Simulation summary

At the r2SCAN meta-GGA level, Ta2AlC (space group P-3m1) shows a cell volume (Z = 1) of 58.08 Å³ and a volume per atom of 14.52 Å³.
At the DFT (PBE) level, RbLuBr4 (space group P2/c) shows a cell volume of 493.7 Å³, a number of formula units Z of 2 and a volume per atom of 41.14 Å³.
At the r2SCAN meta-GGA level, RbScO$_2$ (space group P6$_3$/mmc) shows a cell volume of 116.9 Å³, a number of atoms in the cell of 8 and a volume per atom of 14.61 Å³.
According to DFT (PBEsol), CuZr$_3$N$_4$ (space group I4/mmm) has a cell volume (16 atoms) of 183.7 Å³.
According to r2SCAN meta-GGA, BaPt3Au2 (space group P6/mmm) has a cell volume of 121.9 Å³ and a number of formula units Z of 1.
According to HSE06 hybrid DFT, W$_2$Ni (space group Cmmm) has a cell volume (Z = 4) of 168.0 Å³.
At the SevenNet-l3i5 (machine-learned potential) level, PtNi$_2$Sn$_4$ (space group R$\bar{3}$m) shows a cell volume (hexagonal axes, 21 atoms) of 414.0 Å³.
At the HSE06 hybrid DFT level, AuZn4 (space group I4/mmm) (remark: doubtful: this method may have relaxed the cell to another structure than the given one) shows a cell volume of 155.7 Å³, a number of formula units Z of 2 and a volume per atom of 15.57 Å³.
At the WC level, MoN2 (space group P63/mmc) shows a cell volume (6 atoms) of 55.84 Å³.
At the SevenNet-0 (machine-learned potential) level, TiMo2TaSi4 (space group Pmm2) shows a cell volume of 123.5 Å³ and a number of atoms in the cell of 8.
According to DFT (PBEsol), Ti$_3$ZrO$_8$ (space group Cmmm) has a cell volume of 229.4 Å³, a number of formula units Z of 2 and a volume per atom of 9.557 Å³.
According to r2SCAN meta-GGA, SrZrO$_2$ (space group R3m) has a cell volume (hexagonal axes, Z = 3) of 230.3 Å³.
According to vdW-DF2, BaMn$_2$Sb$_2$ (space group I4/mmm) has a cell volume (10 atoms) of 298.0 Å³.
At the rev-vdW-DF2 level, hexagonal close-packed Ni shows a cell volume (2 atoms) of 21.34 Å³ and a volume per atom of 10.67 Å³.
At the DFT (PBEsol) level, ScB$_6$As$_7$ (space group R3) shows a cell volume (hexagonal axes, 42 atoms) of 639.7 Å³.
According to r2SCAN meta-GGA, Sr3EuN2Cl2 (space group Cm) has a cell volume (Z = 2) of 361.0 Å³.
At the PET-MAD-S 1.6 (machine-learned potential) level, CaBi2 (space group Cmcm) shows a cell volume of 375.9 Å³, a number of atoms in the cell of 12 and a volume per atom of 31.33 Å³.
At the r2SCAN meta-GGA level, TiPdIn (space group P63/mmc) shows a cell volume of 103.4 Å³ and a number of formula units Z of 2.
According to HISS, BaMgN$_{12}$ (space group F222) has a cell volume of 787.0 Å³ and a number of formula units Z of 4.
According to r2SCAN meta-GGA, TiCr$_6$P$_4$ (space group P$\bar{6}$m2) has a cell volume (Z = 1) of 139.3 Å³.
At the r2SCAN meta-GGA level, MgZr$_3$Nb$_6$ (space group P4mm) shows a cell volume of 200.5 Å³ and a number of formula units Z of 1.
At the rVV10 level, InGeCrF$_6$ (space group P3) shows a cell volume of 147.3 Å³ and a number of formula units Z of 1.
At the DFT (PBEsol) level, CsLuS$_2$ (space group P6$_3$/mmc) shows a cell volume (Z = 2) of 213.7 Å³ and a volume per atom of 26.71 Å³.
At the r2SCAN meta-GGA level, BaSr (space group P2$_1$/m) shows a cell volume (4 atoms) of 244.2 Å³.